Computed values

We ran r2SCAN+rVV10 with HSE06 band edges on BeTe(110) [F-43m]/Ga2AsP(112) [P-4m2] [zincblende (110)], lattice match 2 (remark: not checked against measurements) and found that its VBO (film − the substrate) is -0.07 eV and its CBO (film − the substrate) is 0.55 eV.